{"formula": "Si-I", "xc": "PBE0", "unit-cell volume [Å³]": 160.9, "number of atoms in the cell": 8}
{"formula": "TaTiC", "sg": "Cm, no. 8", "xc": "PET-OMat-S (machine-learned potential)", "conventional cell volume (Z = 6) [Å³]": 243.3, "volume per atom [Å³]": 13.52}
{"formula": "ZnRh2O4", "sg": "Fd-3m", "xc": "DFT (PBEsol)", "unit cell volume (56 atoms) [Å³]": 612.1, "volume per atom [Å³]": 10.93}
{"formula": "Zr2V3Mn", "sg": "R-3m, no. 166", "xc": "hybrid DFT (HSE06)", "unit cell volume (hexagonal axes, Z = 3) [Å³]": 281.4}
{"formula": "Sr2ZrTiO6", "sg": "Fm-3m, no. 225", "xc": "DFT (r2SCAN)", "volume of the unit cell [Å³]": 523.2, "number of formula units Z": 4}
{"formula": "Sr2GeS3", "sg": "C2/c, no. 15", "xc": "DFT (PBEsol)", "cell volume [Å³]": 594.3, "number of atoms in the cell": 24, "volume per atom [Å³]": 24.76}
{"formula": "Ca3CuGe2", "sg": "Pnma", "xc": "DFT (r2SCAN)", "volume of the unit cell [Å³]": 592.3, "number of atoms in the cell": 24}
{"formula": "L12 VPd3", "xc": "TPSS", "conventional cell volume (4 atoms) [Å³]": 57.91}
{"formula": "LiTiRhSi", "sg": "F-43m, no. 216", "xc": "DFT (PBEsol)", "unit cell volume (16 atoms) [Å³]": 205.9}
{"formula": "HfWRu", "sg": "P2_1/m, no. 11", "xc": "DFT (r2SCAN)", "unit cell volume [Å³]": 793.0, "number of atoms in the cell": 48}
{"formula": "CaLaSi2", "sg": "Pmc21", "xc": "r2SCAN+SOC", "unit cell volume [Å³]": 198.1, "number of formula units Z": 2}
{"formula": "Ti5Os4", "sg": "P-3m1, no. 164", "xc": "DFT (r2SCAN)", "volume of the unit cell (Z = 2) [Å³]": 266.9}
{"formula": "NbS", "sg": "P-6m2, no. 187", "xc": "DFT (LDA)", "unit cell volume (Z = 1) [Å³]": 29.69}
{"formula": "K6OBr4", "sg": "R-3c", "xc": "PET-MAD-S 1.6 (machine-learned potential)", "unit-cell volume (hexagonal axes) [Å³]": 2158, "number of atoms in the cell": 66}
{"formula": "NaScBi2Sb2", "sg": "Amm2, no. 38", "xc": "DFT (PBE)", "unit cell volume (Z = 2) [Å³]": 338.9, "volume per atom [Å³]": 28.24}
{"formula": "Zr2SiN4", "sg": "Pm", "xc": "DFT (PBEsol)", "unit cell volume [Å³]": 202.8, "number of formula units Z": 2}